Calculated properties

Calculations on CrVO4-type VPO4 (space group Cmcm) (temperature: 300, mass of: V, mass: 300.0) with Boltzmann equation in r2SCAN+U, with V's mass set to 300 (remark: without scattering by spins) yield a b-axis κ_L at 300 K (r2SCAN+U, phonon BTE, one element's mass altered) of 17.95 W m-1 K-1 and a phonon thermal conductivity in the c direction at 300 K from the BTE with r2SCAN+U force constants and an artificial mass for one element of 15.36 W m-1 K-1.
With Boltzmann equation in r2SCAN+U, with Mn's mass set to 75, we obtain for Cr3FeMn2O8 (space group R-3m) (temperature: 300, mass of: Mn, mass: 75.0) (remark: without scattering by spins) a b-axis κ_L at 300 K (r2SCAN+U, phonon BTE, one element's mass altered) of 24.96 W m-1 K-1 and a phonon thermal conductivity in the c direction at 300 K from the BTE with r2SCAN+U force constants and an artificial mass for one element of 24.23 W m-1 K-1.